First-principles data

In3SbAs2 (P3m1) by SevenNet-0 (machine-learned potential) -> unit cell volume (Z = 1) 191.4 Å³
CrB-type YGe (Cmcm) by r2SCAN -> unit cell volume (Z = 4) 181.8 Å³
Y-Ag-Au compound YAgAu (Cmcm) by r2SCAN -> unit cell volume 252.5 Å³, number of formula units Z 4
manganese zinc arsenide (MnZn2As2) (Pmm2) by r²SCAN+rVV10 -> unit cell volume (10 atoms) 199.6 Å³, volume per atom 19.96 Å³
CaCrO6SnSr (F-43m) by r2SCAN -> unit cell volume (Z = 4) 483.0 Å³
Al5As3InSb3 (P3m1) by HSE06 -> unit cell volume (Z = 1) 323.7 Å³
ZrAgZn2 (Fm-3m) by r2SCAN -> unit cell volume 265.4 Å³, number of formula units Z 4
Ba2S6SbTi (P-3m1) by PBEsol -> unit cell volume (10 atoms) 238.7 Å³
BBe3N3 (P6_3cm) by PBE -> unit cell volume (Z = 2) 99.12 Å³
Mg2Cd3AgCu2 (C222) by vdW-DF-C09 -> unit cell volume 272.1 Å³, number of atoms in the cell 16
vanadium germanide (V10Ge7) (P-31m) by r2SCAN -> unit cell volume (17 atoms) 239.4 Å³, volume per atom 14.08 Å³
potassium barium ruthenium oxide (KBaRuO4) (P4/nmm) by r²SCAN+rVV10 -> unit cell volume 205.5 Å³, number of atoms in the cell 14